crystal, symmetry, system, theory, real part of the refractive index at 589 nm (provided the direct gap exceeds the photon energy), refractive-index anisotropy Δn at 589 nm (when below the direct energy gap)
MgZn2S3, No. 36, "gap: G0W0, wavelength: 589, thickness: 500", "r2SCAN+rVV10 with independent particles and G0W0's gap, at 589 nm", 2.18, 0.017
BaZnGaF7, P21/c, "gap: HSE06, wavelength: 589, thickness: 500", "r2SCAN with independent particles and HSE06's gap, at 589 nm", 1.512, 0.012